formula  symmetry  method  remark  result
Ti8YLa7Sb8O48  P312  r2SCANh  -  cell volume 961.9 Å³; number of atoms in the cell 72
CaRhCu4  F-43m  DFT (r2SCAN)  -  unit cell volume 337.9 Å³; number of atoms in the cell 24
CdLiAgSiS4  I-4  DFT (PBEsol)  -  unit-cell volume (16 atoms) 332.6 Å³
SnMgO2  Pmmn  DFT (r2SCAN)  -  conventional cell volume 116.3 Å³; number of formula units Z 2
TaLiF6  R-3  r2SCAN+D4  -  unit cell volume (hexagonal axes) 309.6 Å³; number of formula units Z 3
GaMoTa2  P4/mmm  DFT (PBEsol)  -  unit cell volume 64.90 Å³; number of atoms in the cell 4
Hf2N2Te  I4/mmm  DFT (PBEsol)  -  unit cell volume 166.6 Å³; number of formula units Z 2; volume per atom 16.66 Å³
PtTl2  I4/mcm  DFT (r2SCAN)  -  cell volume V 271.0 Å³; number of formula units Z 4
V2IrCo2  P4/mbm  DFT (r2SCAN)  -  unit cell volume (10 atoms) 120.3 Å³; volume per atom 12.03 Å³
GaRh6Hf  P4/mmm  DFT (r2SCAN)  -  conventional cell volume (Z = 1) 115.5 Å³
Zn2CdMg2S5  I-4m2  PET-MAD-S 1.6+D3(BJ) (machine-learned potential)  -  volume of the unit cell 430.6 Å³; number of formula units Z 2
MgSbSe2Br  C2/m  rev-vdW-DF2  -  volume of the unit cell (Z = 4) 521.6 Å³; volume per atom 26.08 Å³
Zn2Hg2SeTe3  P3m1  Stillinger-Weber (force field)  -  cell volume (8 atoms) 236.6 Å³; volume per atom 29.57 Å³
Zr3CuAu3Pb2  P-62m  SevenNet-l3i5 (machine-learned potential)  doubtful: it relaxed to a cell whose proportions differ from the given one's by over 8%  volume of the unit cell (9 atoms) 187.4 Å³
Pt2AcLaSi2  P-6m2  DFT (PBEsol)  -  volume of the conventional unit cell 135.0 Å³; number of formula units Z 1
ZnAg4Mg3  I4/mmm  DFT (r2SCAN)  -  volume of the conventional unit cell (16 atoms) 276.2 Å³